First-principles data

## tetragonal CaMgMo₂O₈ (I4̄m2, #119)
DFT-r2SCAN results
volumetric mass density: 3.88 g cm⁻³